Computed values

When TaTiC₂ [P-4m2, No. 115] (in the unit cell of TaSiC₂) is calculated with PBEsol, the mean distance to the nearest neighbour is 1.989 Å and the mean distance from the Ti site to its 4 nearest neighbours is 1.983 Å.

We ran PBEsol on NaSn [P4/mmm, No. 123] (in the unit cell of NaBi) and found that its mean distance to the nearest neighbour is 3.387 Å and its mean distance from the Sn site to its 12 nearest neighbours is 3.401 Å.

We ran PBE+D3(BJ) on a sheet of WSSe [Imm2] (2 layers) and found that its mean distance to the nearest neighbour is 2.450 Å, its height between the outermost atoms is 9.748 Å and its mean spacing of the layers is 6.308 Å.

When rocksalt HfC ((001) biaxial strain, ε_∥ = +2%, ε_⊥ = 0) is calculated with PBEsol, the mean distance to the nearest neighbour is 2.303 Å, the shortest distance from C to its first shell of neighbours is 2.303 Å and the longest distance from C to its first shell of neighbours is 2.349 Å.

When HfZr2Ti2N5 [Immm] (+1% biaxial strain in the (001) plane, other dimensions held) is calculated with PBEsol, the mean distance to the nearest neighbour is 2.198 Å, the shortest distance from Hf to its first shell of neighbours is 2.197 Å and the longest distance from Hf to its first shell of neighbours is 2.235 Å.

When TiAgNiAl [P4mm, No. 99] (in the unit cell of TiRuNiAl) is calculated with PBEsol, the mean distance to the nearest neighbour is 2.523 Å and the mean distance from the Ag site to its 14 nearest neighbours is 2.788 Å.

We ran PBEsol on cubic BN (-3% [110] uniaxial strain, lateral dimensions fixed) and found that its mean distance to the nearest neighbour is 1.534 Å, its shortest distance from N to its first shell of neighbours is 1.534 Å and its longest distance from N to its first shell of neighbours is 1.559 Å.

When the Al₄SiO₈ (001) surface [C2/m, No. 12] (22.3 Å slab) is calculated with PBE, the mean distance to the nearest neighbour is 1.779 Å, the distance between the film's outermost nuclei is 21.58 Å and the shortest distance between two atoms is 1.732 Å.

When CaC₂-I (+1.5% [110] uniaxial strain, lateral dimensions fixed) is calculated with r2SCAN, the mean distance to the nearest neighbour is 1.695 Å, the shortest distance from Ca to its first shell of neighbours is 2.576 Å and the longest distance from Ca to its first shell of neighbours is 2.849 Å.

We ran PBE on the ordered W₀.₆Mo₀.₄ (010) surface [Fmmm, No. 69] (9.0 Å slab) and found that its mean distance to the nearest neighbour is 2.682 Å, its distance between the film's outermost nuclei is 6.616 Å and its shortest distance between two atoms is 2.670 Å.

We ran PBEsol on GeP₃ [R-3m, No. 166] (in the unit cell of SnP₃) and found that its mean distance to the nearest neighbour is 2.334 Å and its mean distance from the Ge site to its 6 nearest neighbours is 2.770 Å.

We ran PBE on the RhRu₂ (10-11) surface [P-3m1, No. 164] (11.0 Å slab) and found that its mean distance to the nearest neighbour is 2.606 Å, its distance between the film's outermost nuclei is 9.943 Å and its shortest distance between two atoms is 2.552 Å.

When the (11-20) surface of Mg2PCl [P3m1] (7.9 Å film) is calculated with PBE, the mean distance to the nearest neighbour is 2.482 Å, the distance between the film's outermost nuclei is 6.980 Å and the shortest distance between two atoms is 2.448 Å.

When LiBr [Fm-3m] (on the lattice of LiCl) is calculated with PBEsol, the mean distance to the nearest neighbour is 2.530 Å and the mean distance from the Br site to its 6 nearest neighbours is 2.530 Å.

When B1 PbSe (+3.6% [001] uniaxial strain, lateral dimensions fixed) is calculated with PBEsol, the mean distance to the nearest neighbour is 3.052 Å, the shortest distance from Pb to its first shell of neighbours is 3.052 Å and the longest distance from Pb to its first shell of neighbours is 3.162 Å.

When CuRhO₂ [R-3m, No. 166] (in the unit cell of NaRhO₂) is calculated with PBEsol, the mean distance to the nearest neighbour is 2.155 Å and the mean distance from the Cu site to its 6 nearest neighbours is 2.321 Å.

When Bi₂O₂Se [I4/mmm, No. 139] ((001) biaxial strain, ε_∥ = +2.25%, ε_⊥ = 0) is calculated with PBEsol, the mean distance to the nearest neighbour is 2.536 Å, the shortest distance from Bi to its first shell of neighbours is 2.338 Å and the longest distance from Bi to its first shell of neighbours is 2.338 Å.

When a nanosheet of ordered Ta₀.₅Nb₀.₅S₂ [Cm, No. 8] (1 layer thick) is calculated with PBE+D3(BJ), the mean distance to the nearest neighbour is 2.466 Å, the height between the outermost atoms is 3.165 Å, the lattice constant a is 3.306 Å and the lattice constant b is 5.747 Å.

We ran PBEsol on face-centered cubic Au ((110) biaxial strain, ε_∥ = +3%, ε_⊥ = 0) and found that its mean distance to the nearest neighbour is 2.886 Å, its shortest distance from Au to its first shell of neighbours is 2.886 Å and its longest distance from Au to its first shell of neighbours is 2.973 Å.

We ran PBEsol on ordered Sc₀.₅Ga₀.₅N [R-3m, No. 166] ((0001) biaxial strain, ε_∥ = +1%, ε_⊥ = 0) and found that its mean distance to the nearest neighbour is 2.177 Å, its shortest distance from N to its first shell of neighbours is 2.165 Å and its longest distance from N to its first shell of neighbours is 2.212 Å.

When ScAuGe [F-43m] (on the lattice of ScAuSn) is calculated with PBEsol, the mean distance to the nearest neighbour is 2.780 Å and the mean distance from the Ge site to its 4 nearest neighbours is 2.780 Å.

When rutile IrO₂ ((100) biaxial strain, ε_∥ = -2.25%, ε_⊥ = 0) is calculated with PBEsol, the mean distance to the nearest neighbour is 1.923 Å, the shortest distance from Ir to its first shell of neighbours is 1.923 Å and the longest distance from Ir to its first shell of neighbours is 1.956 Å.

When the CuNi (110) surface [P4/mmm, No. 123] (3.5 Å slab) is calculated with PBEsol, the mean distance to the nearest neighbour is 2.390 Å, the distance between the film's outermost nuclei is 1.725 Å and the shortest distance between two atoms is 2.340 Å.

When the ordered Mg₀.₅Zn₀.₅S₀.₅Se₀.₅ (11-20) surface [R3m, No. 160] (4.0 Å slab) is calculated with r2SCAN, the mean distance to the nearest neighbour is 2.312 Å, the distance between the film's outermost nuclei is 2.639 Å and the shortest distance between two atoms is 2.246 Å.

When GaBP2 [R3m] (+4.5% uniaxial strain along [11-20], other dimensions held) is calculated with PBEsol, the mean distance to the nearest neighbour is 2.074 Å, the shortest distance from B to its first shell of neighbours is 1.963 Å and the longest distance from B to its first shell of neighbours is 2.183 Å.

When ScAuSn [P6₃/mmc, No. 194] (in the unit cell of LiAuSn) is calculated with r2SCAN, the mean distance to the nearest neighbour is 2.821 Å and the mean distance from the Sc site to its 14 nearest neighbours is 3.099 Å.

We ran PBEsol on hexagonal Li₃P [P6₃/mmc, No. 194] ((0001) biaxial strain, ε_∥ = +2%, ε_⊥ = 0) and found that its mean distance to the nearest neighbour is 2.487 Å, its shortest distance from P to its first shell of neighbours is 2.474 Å and its longest distance from P to its first shell of neighbours is 2.773 Å.

When SrSnGe [P-6m2, No. 187] (in the unit cell of SrAlGe) is calculated with PBEsol, the mean distance to the nearest neighbour is 2.783 Å and the mean distance from the Sn site to its 3 nearest neighbours is 2.476 Å.

We ran PBEsol on CoGa [Pm-3m, No. 221] (in the unit cell of RuGa) and found that its mean distance to the nearest neighbour is 2.590 Å and its mean distance from the Co site to its 8 nearest neighbours is 2.590 Å.

We ran PBEsol on RbLiSe [P4/nmm, No. 129] (in the unit cell of RbLiS) and found that its mean distance to the nearest neighbour is 2.804 Å and its mean distance from the Se site to its 4 nearest neighbours is 2.554 Å.

When the InAlO₃ (11-20) surface [R3c, No. 161] (10.4 Å slab) is calculated with PBE, the mean distance to the nearest neighbour is 1.924 Å, the distance between the film's outermost nuclei is 9.673 Å and the shortest distance between two atoms is 1.809 Å.

We ran r2SCAN on tetragonal LaVO₄ [I4₁/amd, No. 141] ((100) biaxial strain, ε_∥ = +3%, ε_⊥ = 0) and found that its mean distance to the nearest neighbour is 1.854 Å, its shortest distance from La to its first shell of neighbours is 2.479 Å and its longest distance from La to its first shell of neighbours is 2.629 Å.